Calculations on KInSi2O6 [C2/c] with r²SCAN yield an energy above the ground-state hull of 6 meV atom⁻¹, a cohesive energy of 5.59 eV/atom and a ρ of 4.12 g/cm³.
Calculations on C24H32O5 [P1, triclinic] with r²SCAN+rVV10 yield an energy above the ground-state hull of 167 meV atom⁻¹, a cohesive energy of 4.70 eV/atom and a ρ of 1.27 g/cm³.
With r²SCAN+rVV10, we obtain for CsAgHgTe2 [C2/m, monoclinic] an energy above the ground-state hull of 28 meV atom⁻¹, a cohesive energy of 2.48 eV/atom, a ρ of 6.40 g/cm³ and a ΔEf with SOC of -0.544 eV/atom.
With r²SCAN+U, we obtain for BaNiPuO6 [P2_1/c, monoclinic] an energy above the ground-state hull of 108 meV atom⁻¹, a ρ of 6.42 g/cm³ and a ΔEf with SOC of -2.326 eV/atom.
Calculations on C4H12F3FeN2O4S [P-1, triclinic] with r²SCAN+rVV10 yield an energy above the ground-state hull of 128 meV atom⁻¹, a cohesive energy of 4.23 eV/atom and a ρ of 2.20 g/cm³.
Calculations on C30H28Co2N6O10 [P-1, triclinic] with r²SCAN+rVV10 yield an energy above the ground-state hull of 167 meV atom⁻¹, a cohesive energy of 5.12 eV/atom and a ρ of 1.77 g/cm³.
With r²SCAN+rVV10, we obtain for C12H18Cd3N12O2S4 [P-1, triclinic] an energy above the ground-state hull of 223 meV atom⁻¹, a cohesive energy of 4.36 eV/atom and a ρ of 2.41 g/cm³.
Calculations on chromium(III) phosphate [Pnma, orthorhombic] with r²SCAN+U yield an energy above the ground-state hull of 13 meV atom⁻¹ and a ρ of 3.86 g/cm³.
With r²SCAN+rVV10, we obtain for NaTl2SbBr6 [P2_1/c, monoclinic] an energy above the ground-state hull of 14 meV atom⁻¹, a cohesive energy of 2.76 eV/atom, a ρ of 5.36 g/cm³ and a ΔEf with SOC of -0.970 eV/atom.
Calculations on Ba4SiBr4 [C2/m, monoclinic] with r²SCAN+rVV10 yield an energy above the ground-state hull of 11 meV atom⁻¹, a cohesive energy of 4.04 eV/atom and a ρ of 4.36 g/cm³.
Calculations on Cs2YF5 [P4/mmm, tetragonal] with r²SCAN yield an energy above the ground-state hull of 58 meV atom⁻¹, a cohesive energy of 4.91 eV/atom and a ρ of 3.70 g/cm³.
With r²SCAN+rVV10, we obtain for TeSe2 [R-3m, rhombohedral] an energy above the ground-state hull of 19 meV atom⁻¹, a cohesive energy of 2.63 eV/atom, a ρ of 5.64 g/cm³ and a ΔEf with SOC of 0.016 eV/atom.
With r²SCAN+rVV10, we obtain for Cs2Sn2Te2Se [C2/m, monoclinic] an energy above the ground-state hull of 39 meV atom⁻¹, a cohesive energy of 3.13 eV/atom, a ρ of 5.05 g/cm³ and a ΔEf with SOC of -0.810 eV/atom.
Calculations on LiSH·H2O [C2/m, monoclinic] with r²SCAN+rVV10 yield an energy above the ground-state hull of 0.0 meV atom⁻¹, a cohesive energy of 3.41 eV/atom and a ρ of 1.41 g/cm³.
Calculations on C8H11Cl2N3O4 [P-1, triclinic] with r²SCAN+rVV10 yield an energy above the ground-state hull of 266 meV atom⁻¹, a cohesive energy of 4.54 eV/atom and a ρ of 1.65 g/cm³.
Calculations on Rb4Zr3Te16 [C2/c] with r²SCAN+rVV10 yield an energy above the ground-state hull of 0.0 meV atom⁻¹, a cohesive energy of 3.51 eV/atom, a ρ of 5.34 g/cm³ and a ΔEf with SOC of -0.834 eV/atom.
With r²SCAN+rVV10, we obtain for Cs2NaP7 [P21/c] an energy above the ground-state hull of 0.0 meV atom⁻¹, a cohesive energy of 3.27 eV/atom and a ρ of 2.90 g/cm³.
Calculations on ErSF [P4/nmm, tetragonal] with r²SCAN (remark: 4f levels left out) yield an energy above the ground-state hull of 0.0 meV atom⁻¹ and a ρ of 7.74 g/cm³. When it is measured, the density is 7.63 g/cm³ (tetragonal PbFCl type, X-ray density).
Calculations on SrB2S4 [R-3, rhombohedral] with r²SCAN yield an energy above the ground-state hull of 13 meV atom⁻¹, a cohesive energy of 4.80 eV/atom and a ρ of 2.49 g/cm³.
With r²SCAN+rVV10, we obtain for KTl2USe4 [P2/m, monoclinic] an energy above the ground-state hull of 45 meV atom⁻¹, a cohesive energy of 3.85 eV/atom, a ρ of 6.79 g/cm³ and a ΔEf with SOC of -1.020 eV/atom.
Calculations on Zn2In2O5 [R3m, rhombohedral] with r²SCAN yield an energy above the ground-state hull of 94 meV atom⁻¹, a cohesive energy of 4.10 eV/atom and a ρ of 6.30 g/cm³.
With r²SCAN, we obtain for NaLu(SeO4)2 [C2/m, monoclinic] an energy above the ground-state hull of 9 meV atom⁻¹, a cohesive energy of 4.40 eV/atom and a ρ of 4.49 g/cm³.
With r²SCAN+rVV10, we obtain for RaVSe3 [Cmc2_1, orthorhombic] an energy above the ground-state hull of 0.0 meV atom⁻¹, a cohesive energy of 4.42 eV/atom, a ρ of 6.56 g/cm³ and a ΔEf with SOC of -1.472 eV/atom.
Calculations on Cs2TlRhF6 [Fm-3m, cubic] with r²SCAN yield an energy above the ground-state hull of 0.0 meV atom⁻¹, a cohesive energy of 3.83 eV/atom, a ρ of 5.81 g/cm³ and a ΔEf with SOC of -2.399 eV/atom.